Computed values

Crystal & Theory & Electron injection barrier [eV] \\
\hline
Nb2O5(111) (B-type pentoxide type) covered by Pd(001) & r2SCAN+rVV10 with HSE06 band edges & 0.97 \\